{"compound": "monoclinic Zn3Cd2MgO6", "space_group": "C2, No. 5", "method": "MACE-MPA-0 (machine-learned potential)", "unit cell volume (Z = 2) [Å³]": 330.2}
{"compound": "Li4NbO4", "space_group": "I4/m", "method": "DFT (PBE)", "unit-cell volume [Å³]": 195.4, "number of atoms in the cell": 18}